When a random alloy of SrHf0.375Zr0.625O3 (I4/mcm) is calculated with r2SCAN meta-GGA (remark: The cell didn't keep the structure that is given, since the atoms of one kind of site moved 0.36 Å together, so its values are those of a distorted form), the average volume per atom is 13.8 Å³ per atom.

We ran GGA-PBEsol on ordered Cd$_{0.75}$Hg$_{0.25}$Te (#38) and found that its average volume per atom is 36.2 Å³ per atom.

We ran HSE06 hybrid DFT on A15 Mo3Al (Pm-3n) and found that its average volume per atom is 14.9 Å³ per atom.

When ordered Cd$_{0.5}$Zn$_{0.5}$S (#115) is calculated with Stillinger-Weber (force field), the average volume per atom is 22.2 Å³ per atom.

We ran r²SCAN+rVV10 on MnNaRbS$_{3}$ (#2) and found that its average volume per atom is 23.4 Å³ per atom.

We ran r²SCAN+D3(BJ) on MoNb$_{2}$TiS$_{8}$ (#44) (at a pressure of 0.5 GPa) and found that its average volume per atom is 18.8 Å³ per atom.

We ran optPBE-vdW on Cu$_{2}$U (#63) (remark: doubtful: the cell isn't fully relaxed) and found that its average volume per atom is 17.1 Å³ per atom.

When CdK$_{2}$I$_{4}$ (#11) is calculated with r²SCAN+rVV10, the average volume per atom is 41.8 Å³ per atom.